DFT results

| Crystal | Symmetry | Case | Method | Remark | Result |
|---|---|---|---|---|---|
| hexagonal Sn2Hf6As | P-62m, no. 189 | - | r²SCAN | - | B0 132 GPa |
| tetragonal Rb2TeCl4I2 | I4/m, no. 87 | - | r²SCAN | without LO-TO splitting | highest-frequency Γ mode without LO–TO splitting 260 cm^-1 |
| orthorhombic C7H8N2O3 | Pnma, no. 62 | - | HSE06 | - | computed minimum direct energy gap 2.33 eV; computed energy gap including spin-orbit interaction 2.26 eV |
| tetragonal ZnNi2Y7 | P4/mbm, no. 127 | - | r²SCAN | - | volume 25.7 Å3/atom |
| monoclinic Pd6C | C2/m, no. 12 | - | r²SCAN | - | volumetric mass density 11.04 g/cm3; cohesive energy Ec 4.56 eV atom⁻¹; electronic DOS g(EF) 0.344 per eV per atom |
| cubic ZnRh2Hf | Fm-3m, no. 225 | - | HSE06 | - | formation energy per atom -1.06 eV atom⁻¹ |
| orthorhombic InBiSe3 | Pnma, no. 62 | (100) surface plane, film thickness 4.9 Å | PBEsol | - | E_surf 0.23 J/m2 |
| MnPd4Cu2Te | R-3m | - | r²SCAN | - | volume 15.3 Å3/atom |
| D03 AlFe3 | - | - | r²SCAN | - | mean formation energy of a set of vacancies 0.43 eV |
| V3W | Cmcm | - | r²SCAN | - | average Bader charge of V 0.41 e; average Bader charge of W -1.24 e |
| rhombohedral MnKSe2 | R-3m, no. 166 | - | r²SCAN | - | volume 24.4 Å3/atom |
| Pt(001) on CdF2(110) (fluorite type) | - | - | r2SCAN+rVV10 | this method failed a lab check: a work of adhesion's change between two substrates | work of separation 1.06 J/m2; adhesion energy Wad (capped at twice the metal's surface energy) 1.06 J/m2; wetting angle θ 125 ° |
| monoclinic URb5S5 | C2/m, no. 12 | - | r2SCAN+rVV10 | - | formation energy per atom -1.44 eV atom⁻¹ |
| tetragonal Ni9Mn2Ta | P4/mmm, no. 123 | - | r²SCAN | - | μ0M 0.95 T; spin polarization at the Fermi level -25 % |
| hexagonal FeGe | - | under uniaxial strain of -2.4% in the [1-100] direction | r²SCAN | - | min. optical phonon freq. at Γ (imag. as negative) 112.8 cm^-1 |
| tetragonal ZnMgSi2As4 | I-4, no. 82 | - | r²SCAN | - | m*_DOS (electrons) 0.43 m_0; effective density of states in the conduction band at 300 K 7e+18 cm^-3; energy separation to the next conduction band 0.12 eV; effective mass of holes 0.41 m_0; density-of-states mass md* for holes 0.43 m_0; valence band effective density of states Nv at 300 K 7.1e+18 cm^-3 |